Calculated properties

Within MACE-MPA-0+D3(BJ) (machine-learned potential), a nanosheet of BiSbTe3 in No. 160 (2L) is found to have a cleaving energy of 0.50 J m-2.
A nanosheet of SnBiSbTe4 in No. 160 (1 ML) was studied in rVV10, where its cleaving energy equals 0.43 J m-2.
Within PET-OMat-S+D3(BJ) (machine-learned potential), a sheet of InGaSe2 in P3m1 (4 layers) is found to have a cleaving energy of 0.32 J m-2.
Within rVV10, a nanosheet of aluminum nitride (AlN) in No. 187 (2L) is found to have a cleaving energy of 0.57 J m-2.